| compound | symmetry | method | remark | result |
|---|---|---|---|---|
| cubic SrPtSi | P2<sub>1</sub>3, cubic | r2SCAN | - | unit-cell volume 275.9 Å³; number of atoms in the cell 12; volume per atom 22.99 Å³ |
| tetragonal Li<sub>3</sub>MnNH<sub>2</sub> | P4/nmm, tetragonal | r2SCAN+rVV10 | - | cell volume (Z = 2) 130.1 Å³; volume per atom 9.290 Å³ |
| MgCd3HgO5 | P1 | r2SCAN | - | cell volume 155.2 Å³; number of formula units Z 1 |
| Zr4Mg | C2/m | r2SCAN | - | volume of the unit cell (Z = 2) 230.0 Å³ |
| tetragonal USbSe | P4/nmm, tetragonal | PBEsol | - | conventional cell volume (6 atoms) 141.7 Å³ |
| cubic Ge<sub>3</sub>As<sub>4</sub> | P-43m, cubic | PBEsol | - | unit-cell volume (Z = 1) 163.0 Å³ |
| triclinic Ta<sub>4</sub>RuRh<sub>5</sub> | P-1, triclinic | r2SCAN | - | unit cell volume 153.4 Å³; number of formula units Z 1 |
| tetragonal PbGe<sub>7</sub> | P-4m2, tetragonal | rMS-RPBEl | - | unit-cell volume (Z = 1) 204.4 Å³; volume per atom 25.55 Å³ |
| rhombohedral AgLiCl<sub>2</sub> | R-3m, rhombohedral | PET-MAD-S 1.6 (machine-learned potential) | - | volume of the conventional unit cell (hexagonal axes, Z = 3) 231.6 Å³ |
| Bi4NiTe3 | R3m | r2SCAN+rVV10 | - | cell volume V (hexagonal axes) 727.7 Å³; number of formula units Z 3 |
| rhombohedral Pb<sub>4</sub>SSe<sub>3</sub> | R-3m, rhombohedral | r2SCAN | - | cell volume (hexagonal axes) 689.9 Å³; number of formula units Z 3 |
| NaLiIr2Ga4 | P4/mmm | PBE | - | unit cell volume 119.8 Å³; number of formula units Z 1; volume per atom 14.98 Å³ |
| HfCoPtSi2 | I-4m2 | PBE | - | unit cell volume (10 atoms) 146.8 Å³; volume per atom 14.68 Å³ |
| HgPb4Se4Te | I4mm | GFN1-xTB (tight binding) | - | cell volume V 528.7 Å³; number of atoms in the cell 20 |
| cubic CsFe(CN)<sub>3</sub> | Fm-3m, cubic | r2SCAN | - | unit cell volume 993.3 Å³; number of formula units Z 8; volume per atom 15.52 Å³ |
| rhombohedral Rb<sub>4</sub>NaF<sub>6</sub> | R-3c, rhombohedral | r2SCAN | - | conventional cell volume (hexagonal axes, Z = 6) 1287 Å³ |
| orthorhombic Sc<sub>3</sub>Hf<sub>2</sub>ZrRu<sub>3</sub>Ir<sub>3</sub> | Imm2, orthorhombic | PET-OMat-S (machine-learned potential) | - | unit cell volume 408.9 Å³; number of atoms in the cell 24; volume per atom 17.04 Å³ |
| double perovskite Ba<sub>2</sub>YTaO<sub>6</sub> | Fm-3m, cubic | PBE | - | cell volume V (Z = 4) 616.6 Å³; volume per atom 15.41 Å³ |
| MgSn2S3 | Immm | SCAN+rVV10 | - | volume of the unit cell 267.8 Å³; number of atoms in the cell 12 |
| R-Nb<sub>2</sub>O<sub>5</sub> | - | LDA | - | volume of the conventional unit cell 187.0 Å³; number of atoms in the cell 14; volume per atom 13.36 Å³ |
| CdSnGe2O6 | R3 | LDA | doubtful: it relaxed to a cell whose proportions differ from the given one's by over 8% | unit cell volume (hexagonal axes) 364.8 Å³; number of formula units Z 3; volume per atom 12.16 Å³ |
| Ce2Ir5B2 | R-3m | PBE | - | volume of the conventional unit cell (hexagonal axes, Z = 6) 831.1 Å³ |
| triclinic SrLa<sub>3</sub>Al<sub>2</sub>Ir<sub>2</sub>O<sub>12</sub> | P1, triclinic | r2SCAN | - | volume of the unit cell (20 atoms) 234.2 Å³ |
| GdZnIn | P63/mmc | r2SCAN | - | conventional cell volume (Z = 2) 137.5 Å³ |
| high-temperature clinoenstatite (MgSiO3) | C2/c | r2SCAN | - | conventional cell volume (Z = 8) 430.4 Å³ |
| trigonal Mg<sub>9</sub>FeO<sub>10</sub>(OH)<sub>2</sub> | P3m1, trigonal | r2SCAN+rVV10 | - | volume of the unit cell 220.6 Å³; number of formula units Z 1; volume per atom 9.190 Å³ |
| cubic Mn<sub>3</sub>Sn | Pm-3m, cubic | r2SCAN+rVV10 | not the ground state | conventional cell volume (4 atoms) 65.50 Å³; volume per atom 16.37 Å³ |
| Pt5AgSe | P4/mmm | SevenNet-0 (machine-learned potential) | - | conventional cell volume 117.6 Å³; number of formula units Z 1 |
| monoclinic BaAgCuSeS | C2/m, monoclinic | PBEsol | - | conventional cell volume (20 atoms) 442.4 Å³ |
| cubic Laves phase LuAl<sub>2</sub> | - | PBEsol | - | volume of the conventional unit cell 452.5 Å³; number of atoms in the cell 24 |
| tetragonal Zr<sub>5</sub>Co<sub>3</sub>Ni | I4mm, tetragonal | r2SCAN | - | unit-cell volume 310.3 Å³; number of formula units Z 2; volume per atom 17.24 Å³ |
| Y2MnC4 | Ibam | r2SCAN | - | conventional cell volume 373.8 Å³; number of atoms in the cell 28; volume per atom 13.35 Å³ |